Simulation summary

Si0.74Y0.26OxNy glass (N/(N+O) = 0.58) by r²SCAN+rVV10 (remark: a learned potential made the glass) => harmonic specific heat at 100 K 0.191 kJ/(kg K), harmonic specific heat at 150 K 0.311 kJ/(kg K), harmonic specific heat at 200 K 0.416 kJ/(kg K), harmonic specific heat at 250 K 0.504 kJ/(kg K), harmonic specific heat at room temperature 0.577 kJ/(kg K), harmonic specific heat at 400 K 0.684 kJ/(kg K)
Ti4SnO10 (space group P-1) by r²SCAN => K/G 1.90, longitudinal sound velocity v_L 8.31 km s⁻¹, transverse elastic wave velocity v_t 4.62 km s⁻¹, average sound velocity 5.15 km s⁻¹, Debye temperature θ_D 694 K, amorphous limit of the lattice thermal conductivity 2.0 W/(m·K)
6H-RbZnF3 by r²SCAN => elastic shear modulus 31 GPa, modulus of elasticity in tension 81 GPa
SrFe2C2 (space group I4/mmm) by HSE => formation enthalpy 0.49 eV/atom
monolayer SnSe on Pt(100) by r²SCAN+rVV10 (remark: the sheet didn't stay whole) => work of separation without relaxation 2.722 J/m^2, sheet-to-surface distance 2.105 Å, WF of the contact 5.807 eV, vacuum level with the sheet relative to that without it -1.361 eV
RhCuSb6 (space group C2/m) by r²SCAN+rVV10 => shortest Rh–Sb bond length 2.63 Å, shortest Cu–Sb bond length 2.64 Å
LaMnGe (space group P4/nmm) by HSE (remark: doubtful) => lowest zone-center optical phonon frequency (negative if imaginary) 94.11 cm-1
YZr2N3 (space group P-3m1) by Meep, on r²SCAN => WGP extinction ratio at λ = 365 nm 4.3 dB, wire grid polariser transmission at 365 nm 76 %